Simulation summary

Calculations on ZrSi2 (Cmmm) with r2SCAN yield a real relative permittivity (n² − k²) at 633 nm of 3.8 and an optical dielectric constant (imaginary part, 633 nm) of 24.
With r2SCAN, we obtain for BaCu3Ti4O12 (Im-3) a Pugh's ratio B/G of 1.84, a speed of sound (longitudinal) of 8.20 km/s, a transverse sound velocity of 4.60 km/s, an average sound velocity of 5.12 km/s, a Debye temperature TD of 697 K and a minimal lattice thermal conductivity (k_min) of 2.0 W/m·K.
With r2SCAN+rVV10, we obtain for monoclinic Cs₂Er₂NpS₆ (C2/m, #12) a shortest Np–S distance of 2.70 angstrom, a shortest Er–S distance of 2.72 angstrom and a shortest Cs–S distance of 3.48 angstrom.
With MS2, we obtain for triclinic C₁₀H₄N₂S₂ (P-1, #2) (+1% (010) biaxial strain, out-of-plane dimension fixed) a calculated direct band gap of 2.390 eV.